Calculated properties

## ZrPd2Ag in I4/mmm, no. 139
MACE-MPA-0 (machine-learned potential) results
unit cell volume: 136.8 Å³
number of formula units Z: 2

## TiCu2Al in F-43m, no. 216
HSE results
volume of the unit cell: 219.5 Å³
number of atoms in the cell: 16
volume per atom: 13.72 Å³

## lutetium oxysulfide in P-3m1, no. 164
r²SCAN results
cell volume (Z = 1): 77.50 Å³

## BaMnNH in P4/nmm, no. 129
r²SCAN results
cell volume V: 125.0 Å³
number of atoms in the cell: 8

## SrMgZn4 in P6/mmm, no. 191
GGA-PBEsol results
unit cell volume (Z = 1): 120.3 Å³
volume per atom: 20.05 Å³

## ZrTiNi4 in Cmmm, no. 65
GGA-PBEsol results
volume of the unit cell: 155.6 Å³
number of formula units Z: 2

## W2Mo2S2Te5Se in Cm, no. 8
rev-vdW-DF2 results
volume of the conventional unit cell: 563.4 Å³
number of formula units Z: 2

## BaSrPd2As2 in P-3m1, no. 164
GGA-PBEsol results
unit-cell volume: 144.8 Å³
number of formula units Z: 1

## La2PbI2 in R-3m, no. 166
r2SCAN+rVV10+SOC results
conventional cell volume (hexagonal axes): 604.7 Å³
number of formula units Z: 3

## Ti2FeRh in P4/mmm, no. 123
r²SCAN results
unit cell volume: 56.60 Å³
number of formula units Z: 1
volume per atom: 14.15 Å³

## NiRh2Cu5 in Pmmm, no. 47
GGA-PBEsol results
unit cell volume (8 atoms): 95.34 Å³

## Ag3ZnIn in P21/m, no. 11
r²SCAN results
volume of the conventional unit cell: 176.2 Å³
number of atoms in the cell: 10
volume per atom: 17.62 Å³

## CGa4Cl6O in R3m
rev-vdW-DF2 results
cell volume (hexagonal axes, 36 atoms): 912.4 Å³
volume per atom: 25.35 Å³

## BaNiSn2 in Cmcm
r²SCAN results
cell volume V: 419.8 Å³
number of atoms in the cell: 16

## Sc2SiSe5 in P-1, no. 2
r2SCAN+rVV10 results
volume of the unit cell (32 atoms): 768.6 Å³
volume per atom: 24.02 Å³

## ScAu4 in I4/m
r²SCAN results
volume of the unit cell (Z = 2): 177.1 Å³

## CsRbCaBr4 in I4mm, no. 107
GGA-PBEsol results
cell volume: 545.7 Å³
number of formula units Z: 2

## SrAg in Pm-3m, no. 221
HSE results
unit-cell volume (Z = 1): 61.78 Å³
volume per atom: 30.89 Å³

## K3OBr in Pm-3m
r²SCAN results
unit cell volume: 139.8 Å³
number of atoms in the cell: 5

## AgScSeS in R3m
HSE results
cell volume (hexagonal axes, Z = 3): 270.0 Å³

## Ir3Fe3Pd in Cmcm, no. 63
PET-OMat-S (machine-learned potential) results
volume of the conventional unit cell (Z = 4): 380.0 Å³

## marcasite iron ditelluride
r2SCAN+rVV10 results
unit cell volume: 125.5 Å³
number of formula units Z: 2

## digallium pentatelluride in I4/m, no. 87
GGA-PBEsol results
volume of the conventional unit cell: 421.9 Å³
number of atoms in the cell: 14

## YZrGa3 in Cmcm, no. 63
r²SCAN results
volume of the conventional unit cell (20 atoms): 402.4 Å³
volume per atom: 20.12 Å³